Simulation summary

Calculations on monoclinic CuNi3Sn3 (Cm) with DFT (PBEsol) yield a volume of 16.3 Å³ per atom.

With r2SCAN meta-GGA, we obtain for Zr2Nb4In3C3 (C2/c) a states at the Fermi level per eV per atom of its element (Zr 4d) of 0.41, a states at the Fermi level per eV per atom of its element (Nb 4d) of 0.61, a states at the Fermi level per eV per atom of its element (In 5s) of 0.010, a states at the Fermi level per eV per atom of its element (In 5p) of 0.15 and a states at the Fermi level per eV per atom of its element (C 2p) of 0.059.

With AM05, we obtain for InGaAl2Sb3As (Cm) (remark: doubtful: it includes the strain energy of another functional's geometry) a formation energy of -0.12 eV per atom.

Calculations on rhombohedral I6Li2Te (R-3) with optB88-vdW yield a volume of 36.2 Å³ per atom.